Calculated properties

DFT-r2SCAN predicts that monoclinic Na2Hg2OsO6 (C2/m) has a conventional cell volume of 352.0 Å³, a number of formula units Z of 2 and a volume per atom of 16.00 Å³.
r2SCAN0 gives monoclinic caesium carbonate (P21/c) a unit-cell volume (24 atoms) of 503.3 Å³.
MACE-MPA-0 (machine-learned potential) predicts that orthorhombic Ba2Sr2MoRuO8 (Amm2) has a unit cell volume of 428.0 Å³, a number of formula units Z of 2 and a volume per atom of 15.29 Å³.
optB86b-vdW predicts that HfRuNiAl (F-43m) has a volume of the unit cell of 233.6 Å³, a number of atoms in the cell of 16 and a volume per atom of 14.60 Å³.
DFT-PBEsol gives monoclinic Li2AgCu2Cl5 (C2/m) a unit cell volume (20 atoms) of 412.6 Å³.
DFT-r2SCAN gives Ca3ScAl8 (R3m) a cell volume (hexagonal axes) of 731.2 Å³ and a number of formula units Z of 3.
DFT-PBEsol predicts that orthorhombic Ca4Ga3Si5 (Pmm2) has a unit-cell volume of 246.1 Å³, a number of formula units Z of 1 and a volume per atom of 20.51 Å³.
DFT-r2SCAN gives GaAlB3N5 (R3m) a volume of the conventional unit cell (hexagonal axes) of 236.1 Å³, a number of atoms in the cell of 30 and a volume per atom of 7.869 Å³.
PET-OMAD-S (machine-learned potential) predicts that HfMoN2 (P-3m1) has a cell volume of 42.88 Å³ and a number of atoms in the cell of 4.
DFT-PBEsol gives tetragonal In6AlAs7 (I-4m2) a unit cell volume (Z = 2) of 765.9 Å³.
MS-B86bl gives tetragonal CaZn3Te4 (P-4m2) a cell volume (Z = 1) of 260.2 Å³.
DFT (LDA) gives trigonal PbAl2GeO6 (P-3m1) a conventional cell volume of 111.6 Å³, a number of atoms in the cell of 10 and a volume per atom of 11.16 Å³.
DFT-r2SCAN gives YPd4AuAl2 (I4/mmm) a conventional cell volume (16 atoms) of 257.0 Å³ and a volume per atom of 16.06 Å³.
DFT-HSE06 gives rock-salt AgBr (Fm-3m) a cell volume (Z = 4) of 198.8 Å³.
MACE-MPA-0 (machine-learned potential) gives chalcopyrite CdSnP2 (I-42d) a volume of the unit cell (Z = 4) of 420.3 Å³.
r2SCAN+rVV10 predicts that Pd2SnRuTe6 (P2/m) has a conventional cell volume of 734.4 Å³ and a number of atoms in the cell of 30.
r2SCAN+rVV10 predicts that trigonal antimony tritelluride (P-3m1) has a volume of the unit cell (5 atoms) of 166.9 Å³ and a volume per atom of 33.38 Å³.
r2SCAN+rVV10 gives triclinic ZnCl2·3H2O (P-1) a volume of the unit cell (Z = 4) of 564.5 Å³ and a volume per atom of 11.76 Å³.
r2SCAN+U gives monoclinic CoMn2SiO4 (Cm) a cell volume of 195.5 Å³ and a number of atoms in the cell of 16.
WC predicts that tetragonal Ge2Si (I-4m2) has a volume of the unit cell of 263.1 Å³ and a number of formula units Z of 4.
DFT-r2SCAN gives monoclinic Sr6SSe3Te2 (C2/m) a cell volume V (Z = 2) of 783.3 Å³ and a volume per atom of 32.64 Å³.
WC gives B2 CuTi (Pm-3m) a volume of the unit cell of 28.26 Å³, a number of formula units Z of 1 and a volume per atom of 14.13 Å³.
DFT-PBEsol gives tetragonal Ta8Li (I4/mmm) a unit cell volume of 312.2 Å³, a number of formula units Z of 2 and a volume per atom of 17.34 Å³.
r2SCAN+rVV10 predicts that hexagonal Cs3OBr (P63/mmc) has a unit-cell volume (10 atoms) of 359.5 Å³ and a volume per atom of 35.95 Å³.
DFT-r2SCAN predicts that triclinic Ge4RuP4 (P1) has a conventional cell volume (9 atoms) of 163.3 Å³.
r2SCAN+D3 gives indium monotelluride-II a conventional cell volume (8 atoms) of 236.9 Å³ and a volume per atom of 29.61 Å³.
r2SCAN+rVV10 gives Ge2S2SeTe (P3m1) a cell volume (6 atoms) of 134.4 Å³ and a volume per atom of 22.40 Å³.
r2SCAN+rVV10 predicts that Ag2SbSiTe4 (Fmm2) has a conventional cell volume (Z = 4) of 1012 Å³.
DFT-r2SCAN predicts that tetragonal Hf2WPd (P4/mmm) has a unit-cell volume of 72.60 Å³ and a number of formula units Z of 1.
DFT-r2SCAN gives tetragonal RbNbO(AsO4)Cl (P4/nmm) a unit cell volume of 347.4 Å³ and a number of atoms in the cell of 18.
r2SCAN+D3(BJ) predicts that rhombohedral Sb2Se2Te (R-3m) has a unit cell volume (hexagonal axes, 15 atoms) of 431.9 Å³.
OFR2 predicts that tetragonal CdAg2TiS4 (I-4) has a conventional cell volume (16 atoms) of 364.3 Å³ and a volume per atom of 22.77 Å³.